Simulation summary

With DFT-r2SCAN, we obtain for Zr5Fe4Rh in P4/mmm an energy above hull of 92 meV/atom, a cohesive energy of 5.46 eV/atom, a states at Fermi level of 0.73 per eV per atom, an unenhanced Sommerfeld coefficient of 17.1 mJ/(mol K²) and a density of 7.71 g/cm³.
Calculations on Zr2CuGe4 in Cmcm with DFT-r2SCAN yield a vibrational entropy (50 K) of 15.4 J/(mol K), a vibrational entropy (100 K) of 67.2 J/(mol K), a vibrational entropy (200 K) of 161.0 J/(mol K), a vibrational entropy (298 K) of 224.7 J/(mol K), a vibrational entropy (600 K) of 343.0 J/(mol K) and a vibrational entropy (1000 K) of 431.2 J/(mol K).
Calculations on amorphous Ti0.38Zr0.3Nb0.19Si0.13O2.095 with r²SCAN+rVV10 (remark: a learned potential made the glass) yield a vibrational entropy at 300 K of 2.10 k_B per atom and a zero-point energy of 76.5 meV/atom.
Calculations on LaCu4As2 in P42/mnm with DFT-r2SCAN yield an energy above hull of 85 meV/atom, a cohesive energy of 4.09 eV/atom, a states at Fermi level of 0.27 per eV per atom, an unenhanced Sommerfeld coefficient of 4.48 mJ/(mol K²) and a density of 7.86 g/cm³.
Calculations on CoNiZnGe in F-43m with PBEsol+DMFT yield an electronic heat capacity coefficient γ of 13.044 mJ/(mol K²).
With r²SCAN+rVV10, we obtain for Pb6SeS5 in C2/m an isochoric heat capacity (50 K) of 160 J/(mol K), an isochoric heat capacity (100 K) of 240 J/(mol K), an isochoric heat capacity (200 K) of 281 J/(mol K), an isochoric heat capacity (298 K) of 290 J/(mol K), an isochoric heat capacity (600 K) of 298 J/(mol K) and an isochoric heat capacity (1000 K) of 299 J/(mol K).
Calculations on LaPdSi in P21/c with DFT-r2SCAN yield an energy above hull of 0.0 meV/atom, a cohesive energy of 5.23 eV/atom, a states at Fermi level of 0.39 per eV per atom, an unenhanced Sommerfeld coefficient of 2.76 mJ/(mol K²) and a density of 6.98 g/cm³.
Calculations on TaZrVN3 in P-6 with PBEsol+DMFT yield an electronic heat capacity coefficient γ of 5.724 mJ/(mol K²).
Calculations on Ca10LaPd10F63 in P3 with a learned potential, harmonic, on a structure that the potential relaxed and DFT didn't yield a zero-point energy by a learned potential of 56.4 meV per atom and a vibrational entropy at 298 K by a learned potential of 2092 J/(mol K).
With r²SCAN+rVV10, we obtain for Sr3La3ScTe8 in R-3m an energy above hull of 57 meV/atom, a cohesive energy of 4.67 eV/atom, a states at Fermi level of 0.38 per eV per atom, an unenhanced Sommerfeld coefficient of 13.2 mJ/(mol K²), a density of 5.30 g/cm³ and a formation energy with spin-orbit coupling of -1.809 eV/atom.
With DFT-r2SCAN, we obtain for Ba3In2Si3 in Cmcm an energy above hull of 128 meV/atom, a cohesive energy of 3.54 eV/atom, a states at Fermi level of 0.21 per eV per atom, an unenhanced Sommerfeld coefficient of 3.92 mJ/(mol K²) and a density of 4.98 g/cm³.
Calculations on V3CP in Cmcm (-1% biaxial strain in the (001) plane) with PBEsol+DMFT yield an electronic heat capacity coefficient γ of 10.765 mJ/(mol K²).